Calculated properties

| compound | functional | interface energy [J/m²] |
|---|---|---|
| ZrSi on Si(110), with segregated Sb | DFT (r2SCAN) | 1.45 |
| NiBi2 on a Ge(001) substrate | DFT (r2SCAN) | 0.51 |
| Ga on InP(001) | DFT (r2SCAN) | 0.34 |
| LaB6 on a diamond(110) substrate | DFT (r2SCAN) | 3.97 |
| ZrIr3 on a 3C-SiC(110) substrate | DFT (r2SCAN) | 1.66 |
| ZrAg on Ge(001) | DFT (r2SCAN) | -0.72 |
| MoIr on GaP(001) | DFT (r2SCAN) | 1.18 |
| LaCu2 on a Si(110) substrate | DFT (r2SCAN) | -0.35 |
| PtSb on SiGe(110) | DFT (r2SCAN) | 0.04 |
| Ag on a Si(111) substrate | DFT (r2SCAN) | 0.68 |